Compound, Symmetry, Functional, Result
trigonal TiMn2C2, "P-3m1, no. 164", r2SCAN, unit cell volume (Z = 1) 50.50 Å³
cubic Ti6ZnAl, "Pm-3, no. 200", r2SCAN, unit cell volume 130.3 Å³; number of atoms in the cell 8; volume per atom 16.28 Å³
Ti2TaMoCo8, P3m1, PET-OMat-S (machine-learned potential), unit cell volume (Z = 1) 146.9 Å³
Mg4TaNbN6, C2, SevenNet-l3i5 (machine-learned potential), unit cell volume 256.2 Å³; number of formula units Z 2
BaLaO2, P21/m, r2SCAN, unit cell volume 1826 Å³; number of formula units Z 20
T′-neodymium cuprate, -, vdW-DF2, unit cell volume (Z = 2) 207.2 Å³; volume per atom 14.80 Å³
monoclinic Ti4N, "P2/m, no. 10", r2SCAN, unit cell volume (5 atoms) 72.70 Å³; volume per atom 14.54 Å³
monoclinic ordered BaSe0.5S2.5, "C2, no. 5", PBEsol, unit cell volume (16 atoms) 440.9 Å³
tetragonal NbMn2Pd9, "P4/mmm, no. 123", r2SCAN, unit cell volume 180.2 Å³; number of formula units Z 1
orthorhombic Ag7Cu, "Pmmm, no. 47", PBEsol, unit cell volume (8 atoms) 128.3 Å³
FeBe4Al, F-43m, r2SCAN, unit cell volume 217.7 Å³; number of formula units Z 4; volume per atom 9.070 Å³
tetragonal lithium aluminum selenide (LiAlSe2), "I-42d, no. 122", r2SCAN, unit cell volume (Z = 4) 371.1 Å³; volume per atom 23.19 Å³